Calculated properties

Crystal & Space group & Functional & Remark & Result \\
\hline
Ge3TeSe2 & Cmc21, no. 36 & r2SCAN+rVV10 & elastically unstable & 44 component of the elastic stiffness tensor in Voigt notation -2.5 GPa; 55 component of the elastic stiffness tensor in Voigt notation 12.5 GPa; 66 component of the elastic stiffness tensor in Voigt notation -4.9 GPa \\
AlAsO4 & Cmmm, no. 65 & DFT-r2SCAN & - & 11 component of the elastic stiffness tensor in Voigt notation 666 GPa; 12 component of the elastic stiffness tensor in Voigt notation 16.6 GPa; 13 component of the elastic stiffness tensor in Voigt notation 150 GPa; 22 component of the elastic stiffness tensor in Voigt notation 365 GPa; 23 component of the elastic stiffness tensor in Voigt notation 147 GPa; 33 component of the elastic stiffness tensor in Voigt notation 569 GPa \\
Cd4Te3Se & Pmm2, no. 25 & r2SCAN+rVV10 and r2SCAN & - & 44 component of the elastic stiffness tensor in Voigt notation 19.6 GPa; 55 component of the elastic stiffness tensor in Voigt notation 19.6 GPa; 66 component of the elastic stiffness tensor in Voigt notation 8.1 GPa \\
Mo4FeSr5O15 & P1, no. 1 & r2SCAN+U & - & 11 component of the elastic stiffness tensor in Voigt notation 273 GPa; 12 component of the elastic stiffness tensor in Voigt notation 114 GPa; 13 component of the elastic stiffness tensor in Voigt notation 109 GPa; 22 component of the elastic stiffness tensor in Voigt notation 276 GPa; 23 component of the elastic stiffness tensor in Voigt notation 121 GPa; 33 component of the elastic stiffness tensor in Voigt notation 281 GPa \\
CrInF3 & C2/m, no. 12 & r2SCAN+U+rVV10 & - & 11 component of the elastic stiffness tensor in Voigt notation 45.0 GPa; 12 component of the elastic stiffness tensor in Voigt notation 13.8 GPa; 13 component of the elastic stiffness tensor in Voigt notation 16.6 GPa; 22 component of the elastic stiffness tensor in Voigt notation 115 GPa; 23 component of the elastic stiffness tensor in Voigt notation 21.5 GPa; 33 component of the elastic stiffness tensor in Voigt notation 37.5 GPa \\
HfSc2CaS6 & R3, no. 146 & DFT-r2SCAN & - & 15 component of the elastic stiffness tensor in Voigt notation 4.2 GPa \\
C12H12CoN4O4 & C2/c, no. 15 & r2SCAN+rVV10 & - & 11 component of the elastic stiffness tensor in Voigt notation 22.7 GPa; 12 component of the elastic stiffness tensor in Voigt notation 8.5 GPa; 13 component of the elastic stiffness tensor in Voigt notation 13.0 GPa; 22 component of the elastic stiffness tensor in Voigt notation 63.3 GPa; 23 component of the elastic stiffness tensor in Voigt notation 9.3 GPa; 33 component of the elastic stiffness tensor in Voigt notation 18.9 GPa \\
Pd6CoV & P4/mmm, no. 123 & DFT-r2SCAN & - & 11 component of the elastic stiffness tensor in Voigt notation 230 GPa; 12 component of the elastic stiffness tensor in Voigt notation 161 GPa; 13 component of the elastic stiffness tensor in Voigt notation 158 GPa; 33 component of the elastic stiffness tensor in Voigt notation 231 GPa; 44 component of the elastic stiffness tensor in Voigt notation 91.6 GPa; 66 component of the elastic stiffness tensor in Voigt notation 105 GPa \\
In5NiZr & P4/mmm, no. 123 & DFT-r2SCAN & - & 11 component of the elastic stiffness tensor in Voigt notation 134 GPa; 12 component of the elastic stiffness tensor in Voigt notation 42.7 GPa; 13 component of the elastic stiffness tensor in Voigt notation 75.8 GPa; 33 component of the elastic stiffness tensor in Voigt notation 116 GPa; 44 component of the elastic stiffness tensor in Voigt notation 18.8 GPa; 66 component of the elastic stiffness tensor in Voigt notation 39.9 GPa \\
SrP2TeO8 & P21/c, no. 14 & DFT-r2SCAN & - & 46 component of the elastic stiffness tensor in Voigt notation 2.1 GPa \\
VTaO4 & P21/c, no. 14 & r2SCAN+U & - & 44 component of the elastic stiffness tensor in Voigt notation 154 GPa; 55 component of the elastic stiffness tensor in Voigt notation 107 GPa; 66 component of the elastic stiffness tensor in Voigt notation 189 GPa; 15 component of the elastic stiffness tensor in Voigt notation 26.7 GPa; 25 component of the elastic stiffness tensor in Voigt notation -29.3 GPa; 35 component of the elastic stiffness tensor in Voigt notation 10.4 GPa \\
C2H2N4O3 & P21/c, no. 14 & r2SCAN+rVV10 & - & 44 component of the elastic stiffness tensor in Voigt notation 19.1 GPa; 55 component of the elastic stiffness tensor in Voigt notation 5.3 GPa; 66 component of the elastic stiffness tensor in Voigt notation 16.5 GPa; 15 component of the elastic stiffness tensor in Voigt notation 5.0 GPa; 25 component of the elastic stiffness tensor in Voigt notation -2.5 GPa; 35 component of the elastic stiffness tensor in Voigt notation -2.3 GPa \\
Ni2Sc5Te2 & Pnma, no. 62 & DFT-r2SCAN & - & 44 component of the elastic stiffness tensor in Voigt notation 49.6 GPa; 55 component of the elastic stiffness tensor in Voigt notation 45.0 GPa; 66 component of the elastic stiffness tensor in Voigt notation 48.5 GPa \\
Zn9Ti2La & R-3m, no. 166 & DFT-r2SCAN & - & 11 component of the elastic stiffness tensor in Voigt notation 174 GPa; 12 component of the elastic stiffness tensor in Voigt notation 57.4 GPa; 13 component of the elastic stiffness tensor in Voigt notation 57.8 GPa; 33 component of the elastic stiffness tensor in Voigt notation 180 GPa; 44 component of the elastic stiffness tensor in Voigt notation 66.3 GPa; 14 component of the elastic stiffness tensor in Voigt notation 2.2 GPa \\
RuW2Ta8 & C2/m, no. 12 & DFT-r2SCAN & - & 44 component of the elastic stiffness tensor in Voigt notation 68.3 GPa; 55 component of the elastic stiffness tensor in Voigt notation 94.7 GPa; 66 component of the elastic stiffness tensor in Voigt notation 84.4 GPa; 15 component of the elastic stiffness tensor in Voigt notation 0.2 GPa; 25 component of the elastic stiffness tensor in Voigt notation -2.6 GPa; 35 component of the elastic stiffness tensor in Voigt notation -1.6 GPa \\
Zr3Ni2Ge4 & C2/m & DFT-r2SCAN & - & 46 component of the elastic stiffness tensor in Voigt notation 5.0 GPa \\